Calculated properties

compound; space group; method; result
BaCuZnP2; C2/m; DFT-r2SCAN; "magnitude of the Cu quadrupole coupling constant 14.6 MHz; highest zero-field quadrupole resonance frequency of the Cu nuclei 7.31 MHz; EFG Vzz (Zn) 4.04 ×10²¹ V/m²; η of the EFG at Zn 0.35; magnitude of the Zn quadrupole coupling constant 11.9 MHz; highest zero-field quadrupole resonance frequency of the Zn nuclei 3.49 MHz"
tetragonal Ba2SrZn3; P4/mmm, tetragonal; DFT-r2SCAN; "magnitude of the Sr quadrupole coupling constant 14.2 MHz; highest zero-field quadrupole resonance frequency of the Sr nuclei 2.37 MHz"
hexagonal InTaS2; P-6m2, hexagonal; DFT-r2SCAN; "magnitude of the Ta quadrupole coupling constant 807 MHz; highest zero-field quadrupole resonance frequency of the Ta nuclei 173 MHz; EFG Vzz (S) 1.08 ×10²¹ V/m²; η of the EFG at S 0.00; magnitude of the S quadrupole coupling constant 1.80 MHz; highest zero-field quadrupole resonance frequency of the S nuclei 0.902 MHz"
trigonal AlSnTaO6; P-31c, trigonal; DFT-r2SCAN; "magnitude of the O quadrupole coupling constant 4.49 MHz; highest zero-field quadrupole resonance frequency of the O nuclei 1.27 MHz"
orthorhombic Ba2CrThTe7; Pnma, orthorhombic; r2SCAN+rVV10; "magnitude of the Th quadrupole coupling constant 975 MHz; highest zero-field quadrupole resonance frequency of the Th nuclei 259 MHz"
GaCrF4; C2/c; r2SCAN+U; "magnitude of the Cr quadrupole coupling constant 11.8 MHz; highest zero-field quadrupole resonance frequency of the Cr nuclei 5.93 MHz"
orthorhombic SrPdGa4; Cmcm, orthorhombic; DFT-r2SCAN; "magnitude of the Pd quadrupole coupling constant 30.4 MHz; highest zero-field quadrupole resonance frequency of the Pd nuclei 8.42 MHz"
monoclinic MnH2Cl2; C2/m, monoclinic; r2SCAN+U+rVV10; "magnitude of the H quadrupole coupling constant 0.225 MHz; highest zero-field quadrupole resonance frequency of the H nuclei 0.169 MHz; EFG Vzz (Cl) -2.23 ×10²¹ V/m²; η of the EFG at Cl 0.01; magnitude of the Cl quadrupole coupling constant 4.40 MHz; highest zero-field quadrupole resonance frequency of the Cl nuclei 2.20 MHz"
orthorhombic LaPdAl2; Cmcm, orthorhombic; DFT-r2SCAN; "magnitude of the Pd quadrupole coupling constant 50.7 MHz; highest zero-field quadrupole resonance frequency of the Pd nuclei 13.4 MHz; EFG Vzz (Al) 2.14 ×10²¹ V/m²; η of the EFG at Al 0.22; magnitude of the Al quadrupole coupling constant 7.58 MHz; highest zero-field quadrupole resonance frequency of the Al nuclei 2.25 MHz"
SrHfS3; R3c; DFT-r2SCAN; "magnitude of the Hf quadrupole coupling constant 236 MHz; highest zero-field quadrupole resonance frequency of the Hf nuclei 50.6 MHz; EFG Vzz (S) 2.40 ×10²¹ V/m²; η of the EFG at S 0.80; magnitude of the S quadrupole coupling constant 4.03 MHz; highest zero-field quadrupole resonance frequency of the S nuclei 2.22 MHz"
orthorhombic SrPdZn2In; Imm2, orthorhombic; DFT-r2SCAN; "magnitude of the Pd quadrupole coupling constant 51.0 MHz; highest zero-field quadrupole resonance frequency of the Pd nuclei 13.7 MHz; EFG Vzz (In) -6.01 ×10²¹ V/m²; η of the EFG at In 0.61; magnitude of the In quadrupole coupling constant 112 MHz; highest zero-field quadrupole resonance frequency of the In nuclei 18.1 MHz"
monoclinic ScVO4; C2/m, monoclinic; DFT-r2SCAN; "magnitude of the V quadrupole coupling constant 5.12 MHz; highest zero-field quadrupole resonance frequency of the V nuclei 1.05 MHz"
FrCdSbTe3; P21/m; r2SCAN+rVV10; "magnitude of the Sb quadrupole coupling constant 104 MHz; highest zero-field quadrupole resonance frequency of the Sb nuclei 31.1 MHz"
monoclinic Sc2Ni2Zn3; C2/m, monoclinic; DFT-r2SCAN; "magnitude of the Ni quadrupole coupling constant 15.9 MHz; highest zero-field quadrupole resonance frequency of the Ni nuclei 8.00 MHz"
rhombohedral CoNi2IrAl4; R-3m, rhombohedral; DFT-r2SCAN; "magnitude of the Ni quadrupole coupling constant 1.22 MHz; highest zero-field quadrupole resonance frequency of the Ni nuclei 0.612 MHz"
WTeSe3Br; P-1; r2SCAN+rVV10; "magnitude of the Br quadrupole coupling constant 244 MHz; highest zero-field quadrupole resonance frequency of the Br nuclei 123 MHz"
monoclinic ordered KIn0.5Ga0.5Br2; P2/m, monoclinic; r2SCAN+rVV10; "magnitude of the Ga quadrupole coupling constant 0.506 MHz; highest zero-field quadrupole resonance frequency of the Ga nuclei 0.254 MHz"
orthorhombic CaMgGa6; Pmm2, orthorhombic; DFT-r2SCAN; "magnitude of the Mg quadrupole coupling constant 1.46 MHz; highest zero-field quadrupole resonance frequency of the Mg nuclei 0.437 MHz"
orthorhombic HfZrRhCu; Amm2, orthorhombic; DFT-r2SCAN; "magnitude of the Cu quadrupole coupling constant 23.9 MHz; highest zero-field quadrupole resonance frequency of the Cu nuclei 12.0 MHz"
La2CoIr4P3; P-4m2; DFT-r2SCAN; "magnitude of the Co quadrupole coupling constant 59.5 MHz; highest zero-field quadrupole resonance frequency of the Co nuclei 12.7 MHz"
monoclinic BaMnSe2; P2_1/c, monoclinic; r2SCAN+rVV10; "magnitude of the Mn quadrupole coupling constant 27.7 MHz; highest zero-field quadrupole resonance frequency of the Mn nuclei 7.48 MHz"
rhombohedral La3GdZr4O14; R-3m, rhombohedral; DFT-r2SCAN; "magnitude of the Gd quadrupole coupling constant 869 MHz; highest zero-field quadrupole resonance frequency of the Gd nuclei 435 MHz"
tetragonal La2ScAl2; P4/mbm, tetragonal; DFT-r2SCAN; "magnitude of the Sc quadrupole coupling constant 21.6 MHz; highest zero-field quadrupole resonance frequency of the Sc nuclei 4.63 MHz; EFG Vzz (Al) -0.46 ×10²¹ V/m²; η of the EFG at Al 0.59; magnitude of the Al quadrupole coupling constant 1.63 MHz; highest zero-field quadrupole resonance frequency of the Al nuclei 0.460 MHz"
monoclinic BaBiBO4; P2_1/m, monoclinic; DFT-r2SCAN; "magnitude of the Bi quadrupole coupling constant 546 MHz; highest zero-field quadrupole resonance frequency of the Bi nuclei 89.0 MHz; EFG Vzz (B) 0.50 ×10²¹ V/m²; η of the EFG at B 0.32; magnitude of the B quadrupole coupling constant 0.495 MHz; highest zero-field quadrupole resonance frequency of the B nuclei 0.252 MHz"
trigonal KNiScCl6; P312, trigonal; r2SCAN+U+rVV10; "magnitude of the Ni quadrupole coupling constant 0.373 MHz; highest zero-field quadrupole resonance frequency of the Ni nuclei 0.186 MHz; EFG Vzz (Sc) 0.35 ×10²¹ V/m²; η of the EFG at Sc 0.00; magnitude of the Sc quadrupole coupling constant 1.87 MHz; highest zero-field quadrupole resonance frequency of the Sc nuclei 0.400 MHz"
orthorhombic Cs2La2Ti3O10; Fmm2, orthorhombic; DFT-r2SCAN; "magnitude of the La quadrupole coupling constant 10.1 MHz; highest zero-field quadrupole resonance frequency of the La nuclei 2.16 MHz"
Ba2Ag3InGe4; P-4m2; DFT-r2SCAN; "magnitude of the In quadrupole coupling constant 90.2 MHz; highest zero-field quadrupole resonance frequency of the In nuclei 15.0 MHz"
CaPdZn11; C2/m; DFT-r2SCAN; "magnitude of the Pd quadrupole coupling constant 13.5 MHz; highest zero-field quadrupole resonance frequency of the Pd nuclei 3.57 MHz"
tetragonal LaGdO2Br2; P4mm, tetragonal; r2SCAN+rVV10; "magnitude of the Gd quadrupole coupling constant 577 MHz; highest zero-field quadrupole resonance frequency of the Gd nuclei 288 MHz; EFG Vzz (O) -1.13 ×10²¹ V/m²; η of the EFG at O 0.44; magnitude of the O quadrupole coupling constant 0.699 MHz; highest zero-field quadrupole resonance frequency of the O nuclei 0.202 MHz"
La2NiPdN; P4/mmm; DFT-r2SCAN; "magnitude of the Ni quadrupole coupling constant 20.1 MHz; highest zero-field quadrupole resonance frequency of the Ni nuclei 10.0 MHz; EFG Vzz (N) 1.79 ×10²¹ V/m²; η of the EFG at N 0.00; magnitude of the N quadrupole coupling constant 0.885 MHz; highest zero-field quadrupole resonance frequency of the N nuclei 0.663 MHz"
Pd8ZnSb2; Immm; DFT-r2SCAN; "magnitude of the Sb quadrupole coupling constant 43.1 MHz; highest zero-field quadrupole resonance frequency of the Sb nuclei 12.9 MHz"
RbNpH2Br8; P-1; r2SCAN+rVV10; "magnitude of the H quadrupole coupling constant 0.125 MHz; highest zero-field quadrupole resonance frequency of the H nuclei 0.094 MHz"